DFT results

NiPtS$_4$ in P2/m | r2SCAN+rVV10 | K/μ 1.91 | longitudinal acoustic velocity 3.78 km/s | transverse sound velocity 2.10 km/s | average acoustic velocity 2.34 km/s | Debye temperature θ$_D$ 263 K | minimum phonon thermal conductivity 0.63 W/m·K
iron trigallide in P4$_2$/mnm, electron transport | r2SCAN+SOC (remark: The undoped crystal's own electrons and holes change the coefficient by 10 μV/K or more up to 10¹⁹ per cm³ at 600 K and up to 10²⁰ at 900 K, and the second set's often at heavier doping and lower temperature too. Those values hang on the gap, and on giving electrons and holes the same relaxation time. HSE06 gives these bands a gap of 0.94 eV) | max. power factor/τ (Seebeck magnitude ≥ 100 μV/K, T = 300 K) 9.8 ×10¹⁰ W/(m K² s)
Cd3SeS2 in Fdd2, S on Se's site, in the growth that favours it most | r2SCAN+rVV10 with HSE06 band edges | E$_{form}$ (E$_F$ at midgap) -0.02 eV
YbIr$_6$Si$_4$ in P$\bar{6}$m2 | r²SCAN | absolute local spin moment on Yb including SOC 0.28 μB
Zr3Cd in Pm-3m | PBEsol | cell volume per atom 21 Å³/atom
NdMg in Pm-3m | r²SCAN | CIE 1976 lightness 82 | CIE 1976 a* coordinate 0.00 | b* value 4 | chroma in the CIE L*a*b* colour space 4
SrO$_3$ in Aea2 | HSE06 | theoretical smallest valence-to-conduction band separation at the same k-point 4.48 eV | theoretical fundamental gap including spin–orbit effects 4.48 eV
RhPCl$_2$, 2D sheet | AM05 (remark: doubtful) | EA 4.9 eV